Calculated properties

CaGeF6 in R-3 was studied in DFT (r2SCAN), where its net magnetic moment equals 0.00 μB/atom.